formula	symmetry	system	theory	result
cubic IrSb3	Im-3	-	r2SCAN meta-GGA	Fröhlich effective mass for holes 0.050 m₀; m_e* (Fröhlich model) 0.15 m₀
Ni3PdSi4	Pmm2	(010) surface, ending in NiSi over NiSi and NiSi and, on the other side, ending in PdSi over NiSi	r2SCAN meta-GGA	mean surface excess energy per unit area 1.30 J m⁻²; mean direction-averaged surface stress (tensile positive) 0.6 N/m